Computed values

Within dielectric-dependent PBE0, amorphous Ti0.6Si0.4O2 on Si (remark: a learned potential made the glass; this method failed its lab check) is found to have a computed energy gap of the insulator of 6.119 eV.
Within dielectric-dependent PBE0, a-AlNdO₃ deposited on 4H-SiC (remark: a learned potential made the glass; 4f levels left out) is found to have a computed energy gap of the insulator of 6.086 eV.
Within dielectric-dependent PBE0, a-AlScO₃ deposited on In₂AsP (remark: a learned potential made the glass; this method failed its lab check) is found to have a computed energy gap of the insulator of 6.531 eV.
a-Al₀.₈Tm₀.₂O₁.₅ deposited on GaAs was studied in dielectric-dependent PBE0 (remark: a learned potential made the glass; this method failed its lab check; 4f levels left out), where its computed energy gap of the insulator equals 6.916 eV.
a-Mg₀.₇B₀.₃O₁.₁₅ deposited on monolayer WS₂ was studied in dielectric-dependent PBE0 (remark: a learned potential made the glass; this method failed its lab check), where its computed energy gap of the insulator equals 7.044 eV.
Within dielectric-dependent PBE0, a-Al₀.₇Y₀.₃O₁.₅ deposited on SiGe (remark: a learned potential made the glass; this method failed its lab check) is found to have a computed energy gap of the insulator of 6.580 eV.
Within dielectric-dependent PBE0, a-B₀.₉Ti₀.₁O₁.₅₅ deposited on 4H-SiC (remark: a learned potential made the glass) is found to have a computed energy gap of the insulator of 8.672 eV.
Within dielectric-dependent PBE0, a-Ti₀.₇Nb₀.₃O₂.₁₅ deposited on GaN (remark: a learned potential made the glass) is found to have a computed energy gap of the insulator of 5.05 eV.